Q: What does PET-OMat-S (machine-learned potential) give for As3Ga2In2Sb [#156]?
A: The unit-cell volume is 227.1 Å³ and the number of formula units Z is 1.